Compound; Space group; observed; Method; Result
Na2LiNbO4; P21; -; DFT-r2SCAN; "density 3.07 g/cm³; cohesive energy 5.14 eV/atom"
CuTh2Te6; Pm; -; r²SCAN+rVV10; "density 7.65 g/cm³; energy above competing phases 17 meV/atom; cohesive energy 4.55 eV/atom; states at Fermi level 0.10 per eV per atom"
CsLa2Br4Cl; I4/mcm; -; r²SCAN+rVV10; "density 4.94 g/cm³; energy above competing phases 35 meV/atom; cohesive energy 4.21 eV/atom"
Pb3WO6; Cmc21; -; DFT-PBE; "density 7.25 g/cm³; cohesive energy 5.20 eV/atom"
Na3PbSb3Te7; R3; -; r²SCAN+rVV10; "density 5.77 g/cm³; energy above competing phases 5 meV/atom; cohesive energy 2.84 eV/atom"
AgBiSBr2; Cmcm; -; DFT-r2SCAN; "density 6.36 g/cm³; energy above competing phases -2 meV/atom; cohesive energy 2.72 eV/atom"
NaLuRh4B4; F222; -; DFT-r2SCAN; "density 7.80 g/cm³; energy above competing phases 14 meV/atom; cohesive energy 5.75 eV/atom; states at Fermi level 0.15 per eV per atom"
hP12-tungsten diboride; -; WB2 (hexagonal): density = 12.75 g/cm³; DFT-PBE; "density 12.31 g/cm³; energy above competing phases 6 meV/atom; cohesive energy 7.30 eV/atom; states at Fermi level 0.27 per eV per atom"
Zn2Al2SbN5; C2; -; DFT-r2SCAN; "density 5.29 g/cm³; cohesive energy 4.27 eV/atom"
ZrIrH6Te; C2/m; -; DFT-r2SCAN; "density 5.57 g/cm³; energy above competing phases 50 meV/atom; cohesive energy 3.52 eV/atom"
TlPaO4; I41/a; -; DFT-r2SCAN; "density 10.24 g/cm³; energy above competing phases 21 meV/atom; cohesive energy 5.85 eV/atom"
BaIrPdAs2; I4/mmm; -; DFT-r2SCAN; "density 8.86 g/cm³; energy above competing phases 18 meV/atom; cohesive energy 4.59 eV/atom; states at Fermi level 0.60 per eV per atom"
Ca12Ni2Pb3; I4/mmm; -; DFT-r2SCAN; "density 3.87 g/cm³; energy above competing phases 53 meV/atom; cohesive energy 2.87 eV/atom; states at Fermi level 0.30 per eV per atom"
LiHg2Tl; Fm-3m; -; DFT-r2SCAN; "density 10.69 g/cm³; energy above competing phases 55 meV/atom; cohesive energy 1.30 eV/atom; states at Fermi level 0.32 per eV per atom"
TiNb4; I4/m; -; DFT-PBEsol; "density 8.05 g/cm³; states at Fermi level 1.61 per eV per atom"
HgAuSCl; P21/m; -; r²SCAN+D3; "density 7.47 g/cm³; energy above competing phases 35 meV/atom"
Rb2PdI2Br4; I4/mmm; -; r²SCAN+rVV10; "density 4.70 g/cm³; energy above competing phases 6 meV/atom; cohesive energy 2.72 eV/atom"
LaRh2In; Fm-3m; -; DFT-PBE; "density 9.53 g/cm³; energy above competing phases 60 meV/atom; cohesive energy 5.06 eV/atom; states at Fermi level 0.52 per eV per atom"
Ta2NbSe2; I4/mmm; -; vdW-DF3-opt2; "density 10.52 g/cm³; energy above competing phases 68 meV/atom; states at Fermi level 0.37 per eV per atom"
bulk Janus 3R-molybdenum sulfoselenide; -; -; r²SCAN+rVV10; "density 5.96 g/cm³; energy above competing phases 7 meV/atom; cohesive energy 4.79 eV/atom"
Cu3InGa2O6; C2/m; -; DFT-PBEsol; "density 6.345 g/cm³; mean distance to the nearest neighbour 1.893 Å; lattice constant a 5.338 Å; lattice constant b 9.249 Å; lattice constant c 6.007 Å; β of the conventional cell 107.3 °"
LaZnPO; P4/nmm; -; DFT-r2SCAN; "density 5.75 g/cm³; energy above competing phases -115 meV/atom; cohesive energy 5.00 eV/atom"
Re3N; R3m; -; DFT-r2SCAN; "density 19.42 g/cm³; energy above competing phases 110 meV/atom; cohesive energy 6.85 eV/atom; states at Fermi level 0.54 per eV per atom"
HfTi2Nb6P; Cmcm; -; DFT-r2SCAN; "density 8.18 g/cm³; cohesive energy 6.12 eV/atom; states at Fermi level 1.15 per eV per atom"